DFT results

Within r²SCAN, LaYAl2 [Imm2, No. 44] is found to have a number of 3p electrons per aluminum atom in filled states of 2.2 and a band center ε_3p − EF of occupied Al states of -1.96 eV.

Within r2SCAN+rVV10, Sn3AsSe6 [P21/m, No. 11] is found to have a number of 5s electrons per tin atom in filled states of 1.6, a band center ε_5s − EF of occupied Sn states of -6.94 eV, a number of 5p electrons per tin atom in filled states of 1.9, a number of 4s electrons per arsenic atom in filled states of 1.9, a band center ε_4s − EF of occupied As states of -10.70 eV and a number of 4p electrons per arsenic atom in filled states of 2.7.

Cs2GeF6 [Fm-3m] was studied in r²SCAN, where its number of 2p electrons per fluorine atom in filled states equals 5.7 and its mean energy of the filled fluorine 2p states measured from the valence band edge equals -1.13 eV.

Cu3Zn3Ga [Cmmm, No. 65] was studied in r²SCAN, where its number of 4p electrons per gallium atom in filled states equals 3.2 and its band center ε_4p − EF of occupied Ga states equals -3.74 eV.

Within r²SCAN, U2W2C3 [C2/m] is found to have a number of 6d electrons per uranium atom in filled states of 2.7, a number of 5f electrons per uranium atom in filled states of 2.8, a band center ε_5f − EF of occupied U states of -0.92 eV, a number of 5d electrons per tungsten atom in filled states of 4.6, a band center ε_5d − EF of occupied W states of -3.34 eV and a number of 2p electrons per carbon atom in filled states of 3.0.

Within r²SCAN, La5Ru2Ga [I4/mcm, No. 140] is found to have a number of 5d electrons per lanthanum atom in filled states of 2.1, a band center ε_5d − EF of occupied La states of -1.85 eV, a number of 4f electrons per lanthanum atom in filled states of 0.2, a band center ε_4f − EF of occupied La states of -1.47 eV, a number of 4d electrons per ruthenium atom in filled states of 7.4 and a band center ε_4d − EF of occupied Ru states of -2.03 eV.

Pb2GdSbO6 [C2/m, No. 12] was studied in r²SCAN, where its number of 4f electrons per gadolinium atom in filled states equals 7.1, its mean energy of the filled gadolinium 4f states measured from the valence band edge equals -2.41 eV, its number of 5s electrons per antimony atom in filled states equals 0.7, its mean energy of the filled antimony 5s states measured from the valence band edge equals -7.80 eV, its number of 5p electrons per antimony atom in filled states equals 1.1 and its mean energy of the filled antimony 5p states measured from the valence band edge equals -4.56 eV.

CaNiAl3 [P21/m, No. 11] was studied in r²SCAN, where its number of 3d electrons per nickel atom in filled states equals 9.0, its band center ε_3d − EF of occupied Ni states equals -2.32 eV, its number of 3p electrons per aluminum atom in filled states equals 2.4 and its band center ε_3p − EF of occupied Al states equals -3.14 eV.

HfZrGe [P-62m] was studied in r²SCAN, where its number of 5d electrons per hafnium atom in filled states equals 3.1, its band center ε_5d − EF of occupied Hf states equals -1.80 eV, its number of 4d electrons per zirconium atom in filled states equals 3.1, its band center ε_4d − EF of occupied Zr states equals -1.48 eV, its number of 4s electrons per germanium atom in filled states equals 1.3 and its band center ε_4s − EF of occupied Ge states equals -8.96 eV.

Within r2SCAN+rVV10, Mg4MnTe4Se [I-4, No. 82] is found to have a number of 3d electrons per manganese atom in filled states of 5.3, a mean energy of the filled manganese 3d states measured from the valence band edge of -2.55 eV, a number of 5s electrons per tellurium atom in filled states of 1.8, a mean energy of the filled tellurium 5s states measured from the valence band edge of -10.10 eV, a number of 5p electrons per tellurium atom in filled states of 5.3 and a mean energy of the filled tellurium 5p states measured from the valence band edge of -1.62 eV.

Within r²SCAN, SrIrAl5 [P4/mmm, No. 123] is found to have a number of 5d electrons per iridium atom in filled states of 8.2, a band center ε_5d − EF of occupied Ir states of -3.45 eV, a number of 3p electrons per aluminum atom in filled states of 2.2 and a band center ε_3p − EF of occupied Al states of -2.96 eV.

Within r2SCAN+rVV10, C8H24Cl2S2Sb2Sn [P21/c, No. 14] is found to have a number of 5s electrons per tin atom in filled states of 1.2, a mean energy of the filled tin 5s states measured from the valence band edge of -6.77 eV, a number of 5p electrons per tin atom in filled states of 1.8, a number of 2p electrons per carbon atom in filled states of 3.6, a mean energy of the filled carbon 2p states measured from the valence band edge of -4.51 eV and a number of 5s electrons per antimony atom in filled states of 1.2.